Calculated properties

When CsCl-type CuZr is calculated with r²SCAN (remark: doubtful: it includes the strain energy of another functional's geometry), the relative energy E_rel (reference: Cm structure) is 43.56 meV/atom.